Computed values

a (10-14)-oriented InNaTe2 surface (R-3m, No. 166) was studied in r2SCAN+rVV10, where its E_surf equals 0.29 J m-2.

Within r2SCAN+SOC, MgNa3Rb3Br8 (R-3m, No. 166) is found to have a valence-band spin splitting of 0.00 meV, a linear-in-k valence-band spin-splitting parameter of 0.00 eV Å, an energy separation of the spin-split conduction bands of 0.00 meV and a conduction band spin splitting parameter αc of 0.00 eV Å.

RbMgSb (P4/nmm) was studied in DFT-PBEsol, where its calculated direct band gap equals 1.124 eV.

YTe2S (Cmcm) was studied in DFT (r2SCAN), where its 300 K resistivity of 8-nm-wide square nanowires calculated with the r²SCAN functional equals 25.9 μΩ cm.

Within DFT (r2SCAN), BaPd2F6 (I4/mmm) is found to have a formation energy per atom of -2.28 eV atom⁻¹.

SnCoY (Pnma, No. 62) was studied in r2SCAN, under hydrostatic pressure, where its hydrostatic bulk modulus equals 77 GPa.

Within r2SCAN+SOC, CaIn2As2 (R-3m) (remark: The undoped crystal's own electrons and holes change the coefficient by 10 μV/K or more up to 10¹⁸ per cm³ at 600 K and up to 10¹⁹ at 900 K, and the second set's often at heavier doping and lower temperature too. Those values hang on the gap, and on giving electrons and holes the same relaxation time. r2SCAN usually makes a gap too narrow. HSE06 gives these bands a gap of 0.44 eV) is found to have an undoped electrical conductivity over relaxation time along the a axis at 300 K of 0.0012 ×10¹⁸ per Ω m s, an undoped electrical conductivity over relaxation time along the a axis at 600 K of 0.064 ×10¹⁸ per Ω m s, an undoped electrical conductivity over relaxation time along the a axis at 900 K of 0.35 ×10¹⁸ per Ω m s and a conductivity-to-relaxation-time ratio (undoped, c direction, 900 K) of 1.2 ×10¹⁸ per Ω m s.

Within r2SCAN+rVV10, SiO2 (110) (I-42d) with a trigonal Ag2BaS2 (0001) overlayer is found to have a closest atomic contact across the interface of 2.15 Å.